Simulation summary

In experiments on Tm (P63/mmc), the Sommerfeld coefficient is 19.7 mJ/(mol K²) (low-temperature specific heat) and the density is 9.321 g/cm³ (293 K, printed as relative density).
Task: estimate the r²SCAN result for Tm in R-3m.
Answer: energy above hull 6 meV/atom, states at Fermi level 0.69 per eV per atom, unenhanced Sommerfeld coefficient 1.64 mJ/(mol K²), density 9.26 g/cm³ and net moment without 4f moments 0.00 μB per formula unit

Task: estimate the PBEsol+DMFT result for NiPt3 in P4/mmm.
Answer: electronic heat capacity coefficient γ 21.344 mJ/(mol K²)

Q: What does PBEsol+DMFT give for L21 GaCo2Hf?
A: The electronic heat capacity coefficient γ is 25.568 mJ/(mol K²).

Q: What does r²SCAN give for MoCa2N3 in P-1?
A: The isochoric heat capacity (50 K) is 18.6 J/(mol K), the isochoric heat capacity (100 K) is 54.6 J/(mol K), the isochoric heat capacity (200 K) is 97.8 J/(mol K), the isochoric heat capacity (298 K) is 117.6 J/(mol K), the isochoric heat capacity (600 K) is 139.2 J/(mol K) and the isochoric heat capacity (1000 K) is 145.8 J/(mol K).

Q: What does PBEsol+DMFT give for PtCo2Nb in P4/mmm (cell parameters taken from VCo2Pt)?
A: The electronic heat capacity coefficient γ is 14.932 mJ/(mol K²).

Task: estimate the r²SCAN+rVV10 result for Cu2RhSr8 in C2/m.
Answer: energy above hull 85 meV/atom, cohesive energy 2.71 eV/atom, states at Fermi level 0.57 per eV per atom, unenhanced Sommerfeld coefficient 14.9 mJ/(mol K²) and density 3.35 g/cm³

Q: What does r²SCAN give for HfTiPdAg in P4mm?
A: The energy above hull is 29 meV/atom, the cohesive energy is 4.86 eV/atom, the states at Fermi level is 0.50 per eV per atom, the unenhanced Sommerfeld coefficient is 4.76 mJ/(mol K²), the density is 10.47 g/cm³ and the formation energy with spin-orbit coupling is -0.356 eV/atom.

Task: estimate the r²SCAN result for Li8InO6 in R-3.
Answer: energy above hull 59 meV/atom, cohesive energy 3.99 eV/atom, states at Fermi level 0.46 per eV per atom, unenhanced Sommerfeld coefficient 16.5 mJ/(mol K²) and density 3.30 g/cm³

Q: What does PBEsol+DMFT give for a (0001)-oriented film of Ag2Pt3 (t ≈ 12 Å, outermost Pt atoms replaced with Ni)?
A: The electronic heat capacity coefficient γ is 157.70 mJ/(mol K²).

Task: estimate the r²SCAN result for Rh6ZnGa5 in Cmmm.
Answer: energy above hull 0.0 meV/atom, cohesive energy 4.76 eV/atom, states at Fermi level 0.16 per eV per atom, unenhanced Sommerfeld coefficient 4.4 mJ/(mol K²) and density 10.62 g/cm³

Task: estimate the PBEsol+DMFT result for L12 Co3Ti.
Answer: electronic heat capacity coefficient γ 25.388 mJ/(mol K²)

Task: estimate the r²SCAN result for Co63Fe26B11 glass (remark: a learned potential made the glass).
Answer: vibrational entropy at 300 K 3.30 k_B per atom and zero-point energy 42.7 meV/atom

Q: What does PBEsol+DMFT give for Ga2Ir2Fe2VZr in P-4m2?
A: The electronic heat capacity coefficient γ is 24.608 mJ/(mol K²).

Q: What does r²SCAN give for Al4Pt2Ni in R-3m?
A: The energy above hull is 20 meV/atom, the cohesive energy is 5.29 eV/atom, the states at Fermi level is 0.40 per eV per atom, the unenhanced Sommerfeld coefficient is 6.58 mJ/(mol K²), the density is 8.94 g/cm³ and the formation energy with spin-orbit coupling is -0.937 eV/atom.

Task: estimate the r²SCAN result for InRh2Y4Ge4 in C2/m.
Answer: energy above hull 0.0 meV/atom, cohesive energy 5.09 eV/atom, states at Fermi level 0.54 per eV per atom, unenhanced Sommerfeld coefficient 14.1 mJ/(mol K²) and density 7.12 g/cm³

Q: What does r²SCAN give for V3W5 in Im-3m?
A: The energy above hull is 9 meV/atom, the cohesive energy is 6.82 eV/atom, the states at Fermi level is 0.50 per eV per atom, the unenhanced Sommerfeld coefficient is 9.44 mJ/(mol K²), the density is 15.01 g/cm³ and the formation energy with spin-orbit coupling is -0.070 eV/atom.